According to r2SCAN+U, ilmenite NiTiO3 in R-3 (at 300 K) has a lattice thermal conductivity of 12 W/(m K), an isotopically pure lattice thermal conductivity of 12 W/(m K), a lattice thermal conductivity in 100 nm grains of 7.0 W/(m K), a lattice thermal diffusivity of 4.0 mm²/s, an isochoric heat capacity of 3.08 MJ/(m³ K) and a heat capacity weighted anharmonic linewidth percent of frequency of 2.0.
At the r2SCAN+U level, TaMnLaSrO₆ in Pc (T = 600 K) shows a lattice thermal conductivity (a) of 1.8 W/(m K), a lattice thermal conductivity (b) of 1.6 W/(m K) and a lattice thermal conductivity (c) of 1.9 W/(m K).
At the r2SCAN meta-GGA level, M-fergusonite TaDyO₄ (T = 600 K) shows a lattice thermal conductivity of 3.1 W/(m K), an isotopically pure lattice thermal conductivity of 3.1 W/(m K), a lattice thermal conductivity in 100 nm grains of 2.6 W/(m K), a lattice thermal diffusivity of 1.0 mm²/s, an isochoric heat capacity of 3.13 MJ/(m³ K) and a heat capacity weighted anharmonic linewidth percent of frequency of 4.7.
According to r2SCAN meta-GGA, Cd₂P₃Cl in C2/c (T = 600 K) has a lattice thermal conductivity of 0.93 W/(m K), an isotopically pure lattice thermal conductivity of 0.93 W/(m K), a lattice thermal conductivity in 100 nm grains of 0.75 W/(m K), a lattice thermal diffusivity of 0.52 mm²/s, an isochoric heat capacity of 1.78 MJ/(m³ K) and a heat capacity weighted anharmonic linewidth percent of frequency of 7.9.
According to r2SCAN meta-GGA, AlScO₃ in P2₁/m (T = 300 K) has a lattice thermal conductivity of 29 W/(m K), an isotopically pure lattice thermal conductivity of 29 W/(m K), a lattice thermal conductivity in 100 nm grains of 15 W/(m K), a lattice thermal diffusivity of 12 mm²/s, an isochoric heat capacity of 2.43 MJ/(m³ K) and a heat capacity weighted anharmonic linewidth percent of frequency of 1.0.
According to r2SCAN+rVV10, SnZnSbAs in R3m (T = 600 K) has a lattice thermal conductivity of 4.8 W/(m K), an isotopically pure lattice thermal conductivity of 4.9 W/(m K), a lattice thermal conductivity in 100 nm grains of 2.9 W/(m K), a lattice thermal diffusivity of 3.3 mm²/s, an isochoric heat capacity of 1.47 MJ/(m³ K) and a heat capacity weighted anharmonic linewidth percent of frequency of 2.9.
At the r2SCAN meta-GGA level, Y6UO12 in R-3 (at 600 K) shows a lattice thermal conductivity (a) of 2.5 W/(m K), a lattice thermal conductivity (b) of 2.5 W/(m K) and a lattice thermal conductivity (c) of 3.0 W/(m K).
According to r2SCAN+rVV10, In₃PS₃ in Pmn2₁ (T = 600 K) has a lattice thermal conductivity (a) of 2.3 W/(m K), a lattice thermal conductivity (b) of 0.76 W/(m K) and a lattice thermal conductivity (c) of 0.97 W/(m K).